crystal	space group	system	functional	remark	magnetic moment per atom [Bohr magnetons per atom]	expt.
alpha-iron sesquioxide	R-3c, No. 167	-	rVV10	in its own antiferromagnetic order	0.00	saturation moment per atom 0.002 μB (α (hematite), in a saturating field, along perpendicular to [111], weak ferromagnetic moment of canted antiferromagnet)
CoNiAs	Amm2, No. 38	-	r2SCAN	-	0.00	-
AlSnAsO6	P312, No. 149	-	r2SCAN	-	0.00	-
RbTl2ReF8	P2/m	-	r2SCAN	-	0.00	-
BaSm2CoO5	Immm, No. 71	-	r²SCAN+U	4f moments left out	0.00	-
Ta4Co3Ir3Al6	Fmm2, No. 42	Fmm2 configuration, 75% heteroatomic pairs	PBEsol	-	0.07	-
Heusler GdPd2In	-	(001)-plane biaxial strain: +2%	PBEsol	-	1.79	-
NaNbTe2	P63/mmc, No. 194	-	r²SCAN+rVV10	-	0.00	-
CdCr2GeO6	R3, No. 146	-	PBEsol+U	-	0.60	-
Li6MgNi7O16	P-1, No. 2	-	r2SCAN	the magnetic order is undecided	0.00	-
Pr2Sn2O5S2	I4/mmm, No. 139	at the lattice parameters of Pr2Ti2O5S2	r2SCAN	-	0.36	-
Co3Rh5	P4/mmm, No. 123	-	GAM	-	1.40	-
NaSn2As2	R-3m, No. 166	-	optB86b-vdW	-	0.00	-
CrAlF6	R-3	-	HSE06	-	0.38	-
GdIrCu	Imma	-	r2SCAN	-	2.38	-
V3Sn	Pm-3n, No. 223	-	r2SCAN	-	0.00	-